Computed values

r²SCAN+rVV10 with HSE06 band edges predicts that interstitial S in Ge8Se7S (space group P-1, no. 2) (growth conditions most conducive to defect formation) (remark: further charges may be stable) has a formation energy ΔEf with the Fermi level at the center of the bandgap of 1.78 eV. r²SCAN with HSE06 band edges predicts that Mg-site Al in Ca4MgSi2N6 (space group Fddd, no. 70) (growth conditions most conducive to defect formation) has a formation energy ΔEf with the Fermi level at the center of the bandgap of 0.90 eV. r²SCAN with HSE06 band edges predicts that Ba-site K in double perovskite Ba2InSbO6 (growth conditions most conducive to defect formation) (remark: further charges may be stable) has a formation energy ΔEf with the Fermi level at the center of the bandgap of 0.93 eV. r²SCAN with HSE06 band edges gives interstitial F in tetragonal LaOF (space group P4/nmm) (in the growth that favours it most) (remark: further charges may be stable) a formation energy ΔEf with the Fermi level at the center of the bandgap of -0.05 eV. r²SCAN with HSE06 band edges gives S-site N in AgCuAl2S4 (space group I-42m, no. 121) (growth conditions most conducive to defect formation) (remark: further charges may be stable) a formation energy ΔEf with the Fermi level at the center of the bandgap of 1.69 eV. r²SCAN with HSE06 band edges predicts that O-site F in monoclinic RbTaO3 (Wyckoff 4i, x = 0.33, y = 0, z = 0.91, growth conditions giving the defect its lowest formation energy) (remark: further charges may be stable) has a formation energy ΔEf with the Fermi level at the center of the bandgap of -0.95 eV. r²SCAN with HSE06 band edges gives an O vacancy in InO (space group I4/mmm, no. 139) (growth conditions most conducive to defect formation) (remark: further charges may be stable) a formation energy ΔEf with the Fermi level at the center of the bandgap of 0.22 eV. r²SCAN with HSE06 band edges predicts that Mg-site Sc in antifluorite Mg2Si (growth conditions most conducive to defect formation) (remark: further charges may be stable) has a formation energy ΔEf with the Fermi level at the center of the bandgap of 0.41 eV. r²SCAN with HSE06 band edges gives an Al-on-Be antisite defect in BeAl2SiN4 (space group I-42m, no. 121) (growth conditions most conducive to defect formation) a formation energy ΔEf with the Fermi level at the center of the bandgap of -1.12 eV. r²SCAN+rVV10 with HSE06 band edges gives Bi-site C in Sm3Au3Bi4 (space group I-43d, no. 220) (growth conditions most conducive to defect formation) a formation energy ΔEf with the Fermi level at the center of the bandgap of 4.28 eV. r²SCAN+rVV10 with HSE06 band edges predicts that O-site S in C12H12CdCl2N2O2 (space group P-1, no. 2) (in equilibrium with the host's decomposition products) has a formation energy ΔEf with the Fermi level at the center of the bandgap of 0.93 eV. r²SCAN with HSE06 band edges predicts that interstitial O in AgBiCr2O8 (space group I-4, no. 82) (in equilibrium with the host's decomposition products) (remark: By its imaginary polar vibration the perfect crystal would distort at 0 K, and these numbers are for the undistorted form) has a formation energy ΔEf with the Fermi level at the center of the bandgap of 2.33 eV. r²SCAN+rVV10 with HSE06 band edges gives interstitial Se in Bi2Se2S (space group Pnma, no. 62) (growth conditions most conducive to defect formation) a formation energy ΔEf with the Fermi level at the center of the bandgap of 1.26 eV. r²SCAN with HSE06 band edges predicts that an Ag vacancy in AgPtO2 (space group P2/m, no. 10) (equilibrated with the material's decomposition phases, lattice site 1c (0, 0, 0.5)) (remark: further charges may be stable) has a formation energy ΔEf with the Fermi level at the center of the bandgap of 0.43 eV. r²SCAN with HSE06 band edges gives H in an interstitial position in CaMgB14 (space group Imma, no. 74) (growth conditions most conducive to defect formation) a formation energy ΔEf with the Fermi level at the center of the bandgap of 0.58 eV. r²SCAN with HSE06 band edges gives a F vacancy in cuspidine (Ca4Si2O7F2) (Wyckoff site 4e at 0.43, 0.51, 0.6, growth conditions giving the lowest defect formation energy) (remark: further charges may be stable) a formation energy ΔEf with the Fermi level at the center of the bandgap of 0.17 eV.